* wolframite-type nickel tungstate: Boltzmann equation in r2SCAN+U (remark: without scattering by spins) ratio of the best direction's lattice thermal conductivity to the worst's at 300 K by the Boltzmann equation in r2SCAN+U 1.79, lattice thermal conductivity in its worst direction at 300 K by the Boltzmann equation in r2SCAN+U 6.89 W/(m K), mean lattice thermal conductivity at 300 K by the Boltzmann equation in r2SCAN+U 9.22 W/(m K), mean lattice thermal conductivity in r2SCAN+U at 300 K in grains of 20 nm 3.77 W/(m K)
* spinel cobalt ferrite in Fd3̄m: Boltzmann equation in r2SCAN+U (remark: without scattering by spins) ratio of the best direction's lattice thermal conductivity to the worst's at 300 K by the Boltzmann equation in r2SCAN+U 1.00, lattice thermal conductivity in its worst direction at 300 K by the Boltzmann equation in r2SCAN+U 22.41 W/(m K), mean lattice thermal conductivity in r2SCAN+U at 300 K 22.41 W/(m K); vs observed: thermal conductivity 6.28 W/(m K) (inverse spinel, 298 K, approximate)
* monoclinic Mg₂MnNb₂O₈ in C2/c: Boltzmann equation in r2SCAN+U (remark: without scattering by spins) ratio of the best direction's lattice thermal conductivity to the worst's at 300 K by the Boltzmann equation in r2SCAN+U 1.53, lattice thermal conductivity in its worst direction at 300 K by the Boltzmann equation in r2SCAN+U 4.02 W/(m K), mean lattice thermal conductivity in r2SCAN+U at 300 K 4.83 W/(m K)
* trigonal O₉Ti₂V₄ in P3̄c1: Boltzmann equation in r2SCAN+U (remark: without scattering by spins) ratio of the best direction's lattice thermal conductivity to the worst's at 300 K by the Boltzmann equation in r2SCAN+U 1.09, lattice thermal conductivity in its worst direction at 300 K by the Boltzmann equation in r2SCAN+U 14.14 W/(m K), mean lattice thermal conductivity in r2SCAN+U at 300 K 15.04 W/(m K)
* orthorhombic O₅SiV₂ in Fddd: Boltzmann equation in r2SCAN+U (remark: without scattering by spins) ratio of the best direction's lattice thermal conductivity to the worst's at 300 K by the Boltzmann equation in r2SCAN+U 2.48, lattice thermal conductivity in its worst direction at 300 K by the Boltzmann equation in r2SCAN+U 6.85 W/(m K), mean lattice thermal conductivity at 300 K by the Boltzmann equation in r2SCAN+U 13.23 W/(m K), mean lattice thermal conductivity in r2SCAN+U at 300 K in grains of 50 nm 8.4 W/(m K)